{"formula": "Y2Sn3Te6", "sg": "C2/m", "xc": "r2SCAN+rVV10", "formation enthalpy [eV/atom]": -0.87}
{"formula": "TlRhF6", "sg": "C2/m", "xc": "r2SCAN+rVV10", "formation enthalpy [eV/atom]": -1.88}
{"formula": "ordered Zr₃In₀.₇₅Ga₀.₂₅", "sg": "P4/mmm", "xc": "DFT-r2SCAN", "formation enthalpy [eV/atom]": -0.31}
{"formula": "Ta4C3As2", "sg": "P-3m1", "xc": "DFT-r2SCAN", "formation enthalpy [eV/atom]": -0.53}
{"formula": "ZnIn2S4", "sg": "I-42m", "xc": "DFT-r2SCAN", "formation enthalpy [eV/atom]": -0.82}
{"formula": "ScGeBiTe4", "sg": "R3m", "xc": "rev-vdW-DF2", "formation enthalpy [eV/atom]": -0.54}
{"formula": "YSn", "sg": "Cmcm", "xc": "rMS-RPBEl", "remark": "doubtful: it includes the strain energy of another functional's geometry", "formation enthalpy [eV/atom]": -0.85}
{"formula": "potassium zirconate", "sg": "Pnma", "xc": "r2SCAN+rVV10", "formation enthalpy [eV/atom]": -2.73}
{"formula": "Ba₃Sn₃N₄", "sg": "P4/nmm", "xc": "DFT-r2SCAN", "formation enthalpy [eV/atom]": -0.31}
{"formula": "La₂RhCu₃Sb₄", "sg": "P-4m2", "xc": "DFT-r2SCAN", "formation enthalpy [eV/atom]": -0.65}
{"formula": "Zr₂NbWN₄", "sg": "C2/m", "xc": "DFT-r2SCAN", "formation enthalpy [eV/atom]": -1.27}
{"formula": "Y₅Rh₁₅B₄", "sg": "P4/mmm", "xc": "DFT-r2SCAN", "formation enthalpy [eV/atom]": -0.78}
{"formula": "Ba₂CdNpO₆", "sg": "P2₁/c", "xc": "DFT-r2SCAN", "formation enthalpy [eV/atom]": -2.89}
{"formula": "ordered ZnGeP₁.₅As₀.₅", "sg": "C2", "xc": "DFT-r2SCAN", "formation enthalpy [eV/atom]": -0.27}
{"formula": "EuMgRuH6", "sg": "F-43m", "xc": "DFT-r2SCAN", "formation enthalpy [eV/atom]": -0.50}
{"formula": "LiBeP", "sg": "P4/nmm", "xc": "DFT-r2SCAN", "formation enthalpy [eV/atom]": -0.67}